MnNaBO3 in C2/c | r2SCAN+U | shortest B–O bond length: 1.38 Å | shortest Mn–O bond length: 2.15 Å | shortest Na–O bond length: 2.54 Å
C3H3InO6 in P63, Sn on In's site | r2SCAN+rVV10 with HSE06 band edges | (+1/−1) transition level above the valence band: 3.78 eV | (+1/−1) transition level below the conduction band: 3.02 eV
Sn2Au2Sr (001) in P4/nmm, outermost layer Sr, subsurface Sn and, on the other side, outermost layer Au, subsurface 2 Sn | r²SCAN | mean specific surface energy: 0.87 J m⁻² | directionally averaged mean tensile surface stress f: -0.3 N/m
Zr2Sr2Sb2OF2 in I4/mmm | r²SCAN | absolute value of eQV_zz/h at the zirconium nucleus: 55.3 MHz | position of the highest-frequency peak in the zirconium NQR spectrum: 16.2 MHz | Vzz at the Sb nucleus: -5.48 ×10²¹ V/m² | Sb-site field-gradient asymmetry parameter: 0.24 | absolute value of eQV_zz/h at the antimony nucleus: 72.0 MHz | position of the highest-frequency peak in the antimony NQR spectrum: 21.3 MHz
TiCuAl6 in Fm-3m | PBEsol | wavenumber of the lowest-lying optical phonon at the Brillouin zone centre (negative if imaginary): 73.05 cm-1 | e-ph coupling constant: 0.289 | electron mean free path (EMFP) at room temperature: 12.95 nm
γ-TeO2, Fe_Te defect | DD-RSH-CAM | (−2/−4) transition level above the valence band: 4.63 eV | (−2/−4) transition level below the conduction band: 0.55 eV
LiK2RbH4 in Cmcm | r²SCAN | density of states effective mass for electrons: 1.2 m0 | CB effective density of states at room temperature: 3.5e+19 cm⁻³ | energy difference between the first and second conduction bands: 0.43 eV | valence-band hole effective mass: 5.6 m0 | hole density-of-states effective mass: 9.0 m0 | effective valence band density of states (300 K): 6.8e+20 cm⁻³
Zn3Pd6Mn in P2_1/m | r²SCAN | maximum local spin magnetic moment μ_spin within a sphere: 4.21 Bohr magnetons
Bi2AgSe3Cl in P2_1/m, H_i defect, defect formation energy minimized over growth conditions | r2SCAN+rVV10 with HSE06 band edges | formation energy at the VBM for charge state +1: 0.78 eV | formation energy at the VBM for charge state -1: 2.37 eV
Tb2BaS4 in Pnma | r2SCAN+rVV10 | root-mean-square displacement of sulfur atoms along a at 298 K: 0.093 Å | S rms displacement from equilibrium along b, ⟨u_b²⟩^(1/2), at 298 K: 0.085 Å | square root of the c-axis mean-square displacement (MSD) of S at 298 K: 0.092 Å
ScOCl in Pmmn, Ni_Sc defect, defect formation energy minimized over growth conditions | r2SCAN+rVV10 with HSE06 band edges (remark: further charges may be stable) | midgap formation energy: 0.92 eV
NpCo2Cl8 in C2/c | r2SCAN+U+rVV10 | average net Bader charge per Co atom: 1.28 e | average net Bader charge per Np atom: 2.33 e | average net Bader charge per Cl atom: -0.61 e
Au2Pd3Zr2 in C2/m | r²SCAN (remark: metallic, and in good metals electrons carry most of the heat) | B/G: 2.77 | P-wave velocity VP: 4.53 km/s | transverse wave speed cT: 2.24 km/s | average acoustic velocity: 2.51 km/s | Debye characteristic temperature: 290 K | κph,min: 0.75 W m-1 K-1
Ir2SbAsSe2 in P21, -1.5% uniaxial strain along [001] | r²SCAN | wavenumber of the lowest-lying optical phonon at the Brillouin zone centre (negative if imaginary): 109.1 cm-1 | direction-averaged optical dielectric constant: 15.68 | mean long-wavelength refractive index: 3.960
Zn2AgMgSe4 in Fmm2 | rVV10 | calculated electronic band gap: 0.00 eV
RbI2 in I4/mmm | r2SCAN+rVV10 | upper limit of the phonon spectrum: 160 cm-1 | average phonon wavenumber: 62 cm-1 | TD derived from the average phonon frequency: 119 K | largest frequency gap in the phonon band structure: 43 cm-1 | zero-point energy correction: 11.6 meV atom⁻¹ | heat capacity per unit mass at constant volume and 298 K: 0.218 J g⁻¹ K⁻¹
AlGaN2 (100) [wurtzite (11-20)] on an AlInN2 (010) [wurtzite (10-10)] substrate | r2SCAN+rVV10 | work of separation W_sep: 1.90 J m⁻² | d_min (film–substrate): 1.60 Å | interface dipole potential step ΔV: -0.04 eV
V2YbO6 in C2/m | r2SCAN+U | Drude plasma energy ħΩ_p: 1.20 eV | Fermi-surface rms average of vF: 1.13 ×10⁵ m/s | product of resistivity and mean free path: 61.5 ×10⁻¹⁶ Ω m² | lowest plasma frequency ωp: 0.07 eV | ħω_p (max): 2.08 eV | product of resistivity and electron mean free path along the most favourable axis: 21.0 ×10⁻¹⁶ Ω m²
G-phase Al16Ni7Sc6 | r²SCAN | number of interstitial electrons per formula unit: 0.11
AgSr2Br5 in C2/c | r2SCAN+rVV10 shifted to the HSE06 gap | refractive index n (λ → ∞): 1.91 | electronic contribution to the dielectric constant: 3.67 | refractive index n (λ = 589 nm): 1.96 | long-wavelength birefringence: 0.017 | double refraction for 589 nm light: 0.019 | νd: 30
Mn4Li8O11 in P1 | r2SCAN+U | density of states effective mass for electrons: 16 m0 | CB effective density of states at room temperature: 1.7e+21 cm⁻³ | energy distance to the next-lowest conduction band with the same spin orientation: 0.01 eV | valence-band hole effective mass: 16 m0 | hole density-of-states effective mass: 11 m0 | effective valence band density of states (300 K): 9.7e+20 cm⁻³
SrS3 in Aea2, p-type conduction | HSE06 with spin–orbit coupling | max. power factor/τ (T = 300 K): 3.4 ×10¹⁰ W/(m K² s) | max. power factor/τ (T = 600 K): 9.4 ×10¹⁰ W/(m K² s) | max. power factor/τ (T = 900 K): 17 ×10¹⁰ W/(m K² s)
AuCuSr2Sb2 in P-6m2 | r2SCAN+rVV10 | density of states at the Fermi level: 0.023 per eV per atom
IrSiSe in P2_1/c | r²SCAN | formation energy relative to the convex hull: 0.0 meV atom⁻¹ | cohesive energy: 5.42 eV per atom | density: 9.55 g/cm^3 | formation enthalpy with spin-orbit coupling: -0.630 eV per atom